Computed values

crystal, symmetry, theory, remark, result
antifluorite Li₂S, -, PBEsol on HSE06 bands + SOC, -, "300 K electron mobility averaged over x, y and z 130.2 cm² V⁻¹ s⁻¹"
B2 RuAl, Pm-3m, GGA-PBEsol, without LO-TO splitting, highest Γ-point phonon frequency 323 cm⁻¹